## Sb₂S₃ (#12)
PET-OMAD-S+D3(BJ) (machine-learned potential) results
cell volume: 436.2 Å³
number of atoms in the cell: 20

## Cd₂HgZnS₄ (#8)
DFT-PBEsol results
unit cell volume: 750.7 Å³
number of formula units Z: 4

## Zr₆NiAs₂ (#189)
DFT-r2SCAN results
unit-cell volume (9 atoms): 175.5 Å³

## Ru₂HfGe₂ (#139)
SevenNet-l3i5 (machine-learned potential) results
unit-cell volume: 167.9 Å³
number of atoms in the cell: 10
volume per atom: 16.79 Å³

## Cs₂CuVCl₆ (#164)
r2SCAN+U+rVV10 results
unit-cell volume (Z = 1): 260.2 Å³
volume per atom: 26.02 Å³

## Mg₂Fe₃Ge (#194)
DFT-r2SCAN results
unit cell volume (12 atoms): 180.1 Å³

## CuSb₃ (#166)
r2SCAN+rVV10 results
unit cell volume (hexagonal axes): 284.6 Å³
number of formula units Z: 3

## Mn2SeTe (Pmmn)
PET-OMat-S (machine-learned potential) results
remark: not the ground state
unit cell volume: 174.6 Å³
number of atoms in the cell: 8

## V₃CrFe₂ (#123)
DFT-r2SCAN results
cell volume: 76.86 Å³
number of formula units Z: 1

## Nb₆BiSb (#69)
DFT-r2SCAN results
unit-cell volume (64 atoms): 1251 Å³

## B-type Sc2O3 (C2/m)
PET-MAD-S 1.6 (machine-learned potential) results
conventional cell volume: 332.6 Å³
number of formula units Z: 6

## B2 AuLi
PET-OMat-S (machine-learned potential) results
unit cell volume: 30.49 Å³
number of formula units Z: 1
volume per atom: 15.25 Å³

## ZnGaAlO₄ (#12)
DFT-r2SCAN results
cell volume V (112 atoms): 1104 Å³
volume per atom: 9.860 Å³

## Rb2V5O13 (I4mm)
PBE+U results
volume of the conventional unit cell (Z = 2): 732.8 Å³

## LuLaO₂ (#166)
r2SCAN+rVV10 results
conventional cell volume (hexagonal axes, 12 atoms): 178.2 Å³

## Cu₂AlGaTe₄ (#82)
PET-OMAD-S (machine-learned potential) results
volume of the unit cell: 431.4 Å³
number of formula units Z: 2
volume per atom: 26.96 Å³

## Ga₂Al₂P₃Sb (#160)
DFT-HSE06 results
volume of the unit cell (hexagonal axes, 24 atoms): 539.2 Å³

## Fe3CuBe2Si2 (P-4m2)
DFT-r2SCAN results
volume of the conventional unit cell: 80.40 Å³
number of formula units Z: 1

## Ba₃Y₂O₆ (#139)
DFT-r2SCAN results
unit cell volume: 411.0 Å³
number of atoms in the cell: 22

## Sc2BiAs (P63/mmc)
DFT-r2SCAN results
volume of the conventional unit cell: 190.0 Å³
number of atoms in the cell: 8
volume per atom: 23.75 Å³

## α-TiNI
r2SCAN+D4 results
conventional cell volume (Z = 2): 126.4 Å³

## SbB₅N₆ (#156)
GFN1-xTB (tight binding) results
unit cell volume: 88.84 Å³
number of atoms in the cell: 12

## VPd₅Si (#123)
PET-OMat-S (machine-learned potential) results
unit cell volume (Z = 1): 105.7 Å³
volume per atom: 15.10 Å³

## LiBO2 (Pna21)
DFT-r2SCAN results
unit-cell volume (Z = 4): 114.9 Å³
volume per atom: 7.180 Å³